Task: estimate the DFT (r2SCAN) result for YAl [#221].
Answer: energy above hull 41 meV/atom, cohesive energy 4.29 eV/atom, states at Fermi level 0.32 per eV per atom, unenhanced Sommerfeld coefficient 1.48 mJ/(mol K²) and density 4.12 g/cm³
Experiment gives YAl (Cmcm) a density of 3.921 g/cm³ (X-ray density).

Task: estimate the DFT (r2SCAN) result for TaWIr2 [#47].
Answer: energy above hull 73 meV/atom, cohesive energy 8.01 eV/atom, states at Fermi level 0.60 per eV per atom, unenhanced Sommerfeld coefficient 5.68 mJ/(mol K²), density 20.28 g/cm³ and formation energy with spin-orbit coupling -0.466 eV/atom

Task: estimate the DFT (r2SCAN) result for ScTi2Ir3 [#123].
Answer: energy above hull 19 meV/atom, cohesive energy 6.79 eV/atom, states at Fermi level 0.66 per eV per atom, unenhanced Sommerfeld coefficient 9.36 mJ/(mol K²), density 12.8 g/cm³ and formation energy with spin-orbit coupling -0.985 eV/atom

Task: estimate the DFT (r2SCAN) result for Be3(PO4)2·2H2O [#15].
Answer: isochoric heat capacity (50 K) 25 J/(mol K), isochoric heat capacity (100 K) 78 J/(mol K), isochoric heat capacity (200 K) 173 J/(mol K), isochoric heat capacity (298 K) 247 J/(mol K), isochoric heat capacity (600 K) 361 J/(mol K) and isochoric heat capacity (1000 K) 412 J/(mol K)

Q: What does r2SCAN+U give for Rb3Mn2O8 [#166]?
A: The energy above hull is 24 meV/atom, the states at Fermi level is 0.38 per eV per atom, the unenhanced Sommerfeld coefficient is 11.6 mJ/(mol K²) and the density is 3.68 g/cm³.

Task: estimate the DFT (r2SCAN) result for La2NiRuB2N2 [#115].
Answer: energy above hull 0.0 meV/atom, cohesive energy 6.19 eV/atom, states at Fermi level 0.25 per eV per atom, unenhanced Sommerfeld coefficient 4.72 mJ/(mol K²) and density 7.52 g/cm³

Task: estimate the DFT (r2SCAN) result for Sr2NiPd3As4 [#115].
Answer: energy above hull 51 meV/atom, cohesive energy 3.97 eV/atom, states at Fermi level 0.53 per eV per atom, unenhanced Sommerfeld coefficient 12.6 mJ/(mol K²) and density 7.28 g/cm³

Q: What does PET-OMAD-S (machine-learned potential) give for cinnabar-type HgSe?
A: The lowest optical phonon at the zone centre (negative if imaginary) is 26.88 cm⁻¹, the mean linear thermal expansion coefficient at 300 K is 30.94 10⁻⁶/K, the thermal expansion coefficient across the c axis at 300 K is 55.79 10⁻⁶/K, the thermal expansion coefficient along the c axis at 300 K is -18.76 10⁻⁶/K, the mean Grüneisen parameter at 300 K is 1.660 and the heat capacity at constant pressure at 300 K is 50.80 J/(mol K).
Experiment gives HgSe (F-43m) a linear thermal expansion coefficient of 5.5 10⁻⁶/K (300 K), a Grüneisen parameter of 0.17 (high-temperature value, thermal expansion) and a heat capacity of 50.4 J/(mol K) (300 K). Experiment gives HgSe (sphalerite, F-43m) a linear thermal expansion coefficient of 5.46 10⁻⁶/K (300 K).